{"formula": "tetragonal In2AgAsS2", "sg": "I-4m2, tetragonal", "case": "Va_{As}, in the growth that favours it most", "xc": "r2SCAN+rVV10 with HSE06 band edges", "remark": "further charges may be stable", "defect formation energy E^f for a mid-gap Fermi level [eV]": 2.13}
{"formula": "Ag2W2O7", "sg": "P-1", "case": "Sr on Ag's site, site 2i at 0.22 0.83 0.54, in equilibrium with the phases into which the crystal would decompose", "xc": "r2SCAN with HSE06 band edges", "remark": "further charges may be stable", "E_form at the VBM (q = +1) [eV]": -0.07}
{"formula": "tetragonal PtCr3V4", "sg": "P4/mmm, tetragonal", "xc": "r2SCAN", "modulus of rigidity [GPa]": 94.5, "tensile modulus [GPa]": 233, "Poisson's coefficient ν": 0.24, "ρ_calc [g/cm³]": 8.70, "bulk modulus of elasticity [GPa]": 147, "universal anisotropic index": 0.09}
{"formula": "monoclinic V2Mg2CuO8", "sg": "P21/c, monoclinic", "xc": "r2SCAN", "bulk modulus K [GPa]": 113}
{"formula": "triclinic AgK2PS4", "sg": "P-1, triclinic", "xc": "r2SCAN+rVV10", "slope of E_g versus pressure [meV/GPa]": -63.4, "calculated volumetric deformation potential of the energy gap [eV]": 1.45, "bulk modulus of elasticity [GPa]": 22.9}
{"formula": "cubic NiMg3O4", "sg": "Pm-3m, cubic", "xc": "PBEsol+U", "largest ω_LO among the polar modes [cm⁻¹]": 655}
{"formula": "(010)-oriented orthorhombic PrCaGe3 surface", "sg": "Cmcm, orthorhombic", "xc": "r2SCAN", "work function [eV]": 2.28}
{"formula": "orthorhombic Au14CrSb", "sg": "Amm2, orthorhombic", "xc": "r2SCAN", "absolute value of the spin moment μ_S at the Cr site (SOC included) [μB]": 3.82}
{"formula": "triclinic VSc2MnO6", "sg": "P1, triclinic", "xc": "r2SCAN+U and HSE06", "ε(0)": 20.8}
{"formula": "rhombohedral ScLuB2O6", "sg": "R-3, rhombohedral", "case": "+0.5% uniaxial strain along [0001]", "xc": "PBEsol", "lowest q = 0 optical phonon frequency ν_opt (minus sign if imaginary) [cm⁻¹]": 122.0}
{"formula": "hexagonal Ag5Sr", "sg": "P6/mmm, hexagonal", "xc": "r2SCAN", "imaginary part of the interband dielectric function at 3 eV": 1.6, "imaginary part of the interband dielectric function at 5 eV": 3.9}
{"formula": "rhombohedral InCu2Ag2", "sg": "R-3m, rhombohedral", "xc": "PET-OMat-S (machine-learned potential)", "remark": "without LO-TO splitting", "highest Γ-point phonon frequency [cm⁻¹]": 220}